| Compound | Space group | Method | N(E_F) including spin-orbit coupling [per eV per atom] | Atomization energy per atom with SOC [eV/atom] |
|---|---|---|---|---|
| Ta3Fe3N | Fd-3m | r2SCAN | 0.43 | 6.39 |